Simulation summary

CsGdZnTeSe2 (Cmcm) by r2SCAN+rVV10 => largest spin moment within a sphere 6.99 μB, best other order less best altermagnet -1.5 meV per magnetic atom
BaMnIrO6 (P312) by r2SCAN+U => largest spin moment within a sphere 2.59 μB
V12Zn3Al (Pmmm) by r²SCAN => largest spin moment within a sphere 1.19 μB, mean spin splitting in the top 1 eV of filled states 0.027 eV, mean spin splitting in the bottom 1 eV of empty states 0.035 eV, largest spin polarisation of a current 6 %, best other order less best altermagnet 0.0 meV per magnetic atom
Gd<sub>2</sub>MgO<sub>2</sub>Se<sub>2</sub> (P4<sub>2</sub>/nmc, No. 137) by r²SCAN => largest spin moment within a sphere 6.85 μB, best other order less best altermagnet -4.8 meV per magnetic atom